PBEsol+DMFT run on La2Fe3 intermetallic [P-3m1], (10-10) facet, t_film = 7.0 Å finished: Sommerfeld parameter γ = 80.85 mJ/(mol K²)
r²SCAN run on lanthanum yttrium scandium selenide (LaYSc2Se4) [P2/m] finished: energy above the hull (EAH) = 47 meV atom⁻¹, atomization energy per atom = 5.22 eV per atom, DOS(EF) = 0.59 per eV per atom, bare linear specific-heat coefficient γb = 11.04 mJ/(mol K²), density = 5.67 g/cm3
PBEsol+DMFT run on cobalt niobium silicide (Co2NbSi2) [Fmmm] finished: Sommerfeld parameter γ = 6.640 mJ/(mol K²)
PBEsol+DMFT run on Ta2CrFe [Fm-3m] finished: Sommerfeld parameter γ = 5.724 mJ/(mol K²)
r2SCAN+rVV10 run on non-crystalline (SnO2)0.51(GeO2)0.29(WO3)0.2 (remark: a learned potential made the glass) finished: vibrational entropy at 300 K = 2.38 k_B per atom, zero-point energy per atom = 73.6 meV atom⁻¹
r2SCAN+rVV10 run on non-crystalline (Al2O3)0.409(HfO2)0.485(Ta2O5)0.106 (remark: a learned potential made the glass) finished: vibrational entropy at 300 K = 2.02 k_B per atom, zero-point energy per atom = 79.9 meV atom⁻¹
r²SCAN run on Au2Zn3 [Cmcm] finished: energy above the hull (EAH) = 0.0 meV atom⁻¹, atomization energy per atom = 2.46 eV per atom, DOS(EF) = 0.22 per eV per atom, bare linear specific-heat coefficient γb = 2.65 mJ/(mol K²), density = 12.79 g/cm3, formation enthalpy with spin-orbit coupling = -0.223 eV per atom
r2SCAN+rVV10 run on C4H12O14P2Zn [P-1] finished: CV,m at 50 K = 76 J/(mol K), CV,m at 100 K = 165 J/(mol K), CV,m at 200 K = 287 J/(mol K), CV,m at 298 K = 376 J/(mol K), CV,m at 600 K = 561 J/(mol K), CV,m at 1000 K = 673 J/(mol K)
r²SCAN run on Hf6RhSe2 [P-62m] finished: energy above the hull (EAH) = 116 meV atom⁻¹, atomization energy per atom = 6.13 eV per atom, DOS(EF) = 0.49 per eV per atom, bare linear specific-heat coefficient γb = 10.44 mJ/(mol K²), density = 12.77 g/cm3, formation enthalpy with spin-orbit coupling = -0.718 eV per atom
r²SCAN run on scandium silver germanide (ScAgGe) [P-62m] finished: energy above the hull (EAH) = 0.0 meV atom⁻¹, atomization energy per atom = 4.19 eV per atom, DOS(EF) = 0.15 per eV per atom, bare linear specific-heat coefficient γb = 1.05 mJ/(mol K²), density = 6.79 g/cm3
r²SCAN run on Y2MgRu [Pnma] finished: energy above the hull (EAH) = 71 meV atom⁻¹, atomization energy per atom = 4.28 eV per atom, DOS(EF) = 0.56 per eV per atom, bare linear specific-heat coefficient γb = 5.24 mJ/(mol K²), density = 4.94 g/cm3
PET-OMAD-S (machine-learned potential) run on delafossite silver indium oxide (AgInO2) finished: directionally averaged linear coefficient of thermal expansion (CTE) at 300 K = 7.054 10⁻⁶/K, heat-capacity-weighted average of the mode Grüneisen parameters at 300 K = 1.042, constant-pressure heat capacity (Cp) at 300 K = 83.20 J/(mol K), S_298.15 = 108.20 J/(mol K)
r²SCAN run on lithium strontium calcium antimonide (Li4Sr2CaSb4) [Immm] finished: energy above the hull (EAH) = 1 meV atom⁻¹, atomization energy per atom = 3.04 eV per atom, DOS(EF) = 0.09 per eV per atom, bare linear specific-heat coefficient γb = 2.3 mJ/(mol K²), density = 4.38 g/cm3, formation enthalpy with spin-orbit coupling = -1.025 eV per atom
r²SCAN run on magnesium iridium germanide (Mg2IrGe2) [C2/m] finished: energy above the hull (EAH) = 27 meV atom⁻¹, atomization energy per atom = 4.06 eV per atom, DOS(EF) = 0.28 per eV per atom, bare linear specific-heat coefficient γb = 3.35 mJ/(mol K²), density = 7.16 g/cm3, formation enthalpy with spin-orbit coupling = -0.388 eV per atom
r²SCAN run on erbium palladium sulfide (ErPd3S4) [Pm-3n] finished: energy above the hull (EAH) = 18 meV atom⁻¹, DOS(EF) = 0.42 per eV per atom, bare linear specific-heat coefficient γb = 7.92 mJ/(mol K²), density = 6.94 g/cm3
PBEsol+DMFT run on iron cobalt nickel boride (Fe2CoNiB4) [Amm2], (010) in-plane biaxial strain of -1% finished: Sommerfeld parameter γ = 37.440 mJ/(mol K²)
r²SCAN run on La4Os6O19 [I23] finished: energy above the hull (EAH) = 0.0 meV atom⁻¹, atomization energy per atom = 6.18 eV per atom, DOS(EF) = 0.03 per eV per atom, bare linear specific-heat coefficient γb = 2.0 mJ/(mol K²), density = 8.97 g/cm3, formation enthalpy with spin-orbit coupling = -2.101 eV per atom
PBEsol+DMFT run on W2V2S5Te3 [P3m1], on the lattice of W2Mo2S5Te3 finished: Sommerfeld parameter γ = 48.43 mJ/(mol K²)
PBEsol+DMFT run on Ni2Cu3Au3 [P2/m], on the lattice of Pt2Cu3Au3 finished: Sommerfeld parameter γ = 25.000 mJ/(mol K²)
r²SCAN run on yttrium iridium silicide (YIr3Si2) [Imma] finished: energy above the hull (EAH) = 31 meV atom⁻¹, atomization energy per atom = 6.85 eV per atom, DOS(EF) = 0.23 per eV per atom, bare linear specific-heat coefficient γb = 3.24 mJ/(mol K²), density = 12.51 g/cm3, formation enthalpy with spin-orbit coupling = -1.019 eV per atom
PET-MAD, harmonic, at constant volume, on a structure that the potential relaxed and DFT didn't run on CaNb6Ga intermetallic [Cmcm] finished: lattice specific heat Cv at 298 K (harmonic phonons, ML potential) = 192.8 J/(mol K)
r²SCAN run on ErCo(CN)6 [P6_3/mmc] finished: vibrational entropy at 50 K = 27 J/(mol K), vibrational entropy at 100 K = 83 J/(mol K), vibrational entropy at 200 K = 188 J/(mol K), vibrational entropy at 298 K = 274 J/(mol K), vibrational entropy at 600 K = 459 J/(mol K), vibrational entropy at 1000 K = 615 J/(mol K)
PBEsol+DMFT run on WCo7 intermetallic [Fm-3m], (001) in-plane biaxial strain of +1% finished: Sommerfeld parameter γ = 72.080 mJ/(mol K²)
r²SCAN run on MgPt5Ga intermetallic [P4/mmm] finished: energy above the hull (EAH) = 82 meV atom⁻¹, atomization energy per atom = 5.24 eV per atom, DOS(EF) = 0.81 per eV per atom, bare linear specific-heat coefficient γb = 13.30 mJ/(mol K²), density = 15.96 g/cm3, formation enthalpy with spin-orbit coupling = -0.497 eV per atom
r²SCAN run on Nb2CuIn intermetallic [P4/mmm] finished: energy above the hull (EAH) = 60 meV atom⁻¹, atomization energy per atom = 4.80 eV per atom, DOS(EF) = 0.81 per eV per atom, bare linear specific-heat coefficient γb = 7.60 mJ/(mol K²), density = 8.85 g/cm3
r²SCAN run on manganese distannide (MnSn2) [Fddd] finished: energy above the hull (EAH) = 56 meV atom⁻¹, atomization energy per atom = 3.23 eV per atom, DOS(EF) = 0.47 per eV per atom, bare linear specific-heat coefficient γb = 3.36 mJ/(mol K²), density = 7.75 g/cm3, formation enthalpy with spin-orbit coupling = 0.025 eV per atom [experiment: MnSn2 (tetragonal, I4/mcm): formation enthalpy = -27.4 kJ/mol (298 K)]
r²SCAN run on Ti8ON4 [P-4m2] finished: energy above the hull (EAH) = 53 meV atom⁻¹, atomization energy per atom = 6.27 eV per atom, DOS(EF) = 0.60 per eV per atom, bare linear specific-heat coefficient γb = 18.3 mJ/(mol K²), density = 5.05 g/cm3
r²SCAN run on hafnium zirconium oxide (HfZr3O8) [P1] finished: CV,m at 50 K = 24 J/(mol K), CV,m at 100 K = 80 J/(mol K), CV,m at 200 K = 175 J/(mol K), CV,m at 298 K = 226 J/(mol K), CV,m at 600 K = 277 J/(mol K), CV,m at 1000 K = 290 J/(mol K)
r²SCAN run on TiVMo4 [P4/mmm] finished: energy above the hull (EAH) = 11 meV atom⁻¹, atomization energy per atom = 5.44 eV per atom, DOS(EF) = 0.63 per eV per atom, bare linear specific-heat coefficient γb = 8.88 mJ/(mol K²), density = 8.79 g/cm3
r²SCAN run on silver zinc gallium sulfide (AgZnGaS3) [Cm] finished: vibrational entropy at 50 K = 30.0 J/(mol K), vibrational entropy at 100 K = 73.2 J/(mol K), vibrational entropy at 200 K = 144.6 J/(mol K), vibrational entropy at 298 K = 196.8 J/(mol K), vibrational entropy at 600 K = 295.8 J/(mol K), vibrational entropy at 1000 K = 371.4 J/(mol K)
r2SCAN+rVV10 run on non-crystalline (PbO)0.305(ZnO)0.179(La2O3)0.053(TeO2)0.463 (remark: a learned potential made the glass) finished: vibrational entropy at 300 K = 3.39 k_B per atom, zero-point energy per atom = 53.8 meV atom⁻¹
r²SCAN run on TbCo2Ge2 [I4/mmm] finished: energy above the hull (EAH) = 0.0 meV atom⁻¹, DOS(EF) = 0.49 per eV per atom, bare linear specific-heat coefficient γb = 5.85 mJ/(mol K²), density = 8.86 g/cm3, net magnetic moment excluding 4f moments = 0.00 μB per formula unit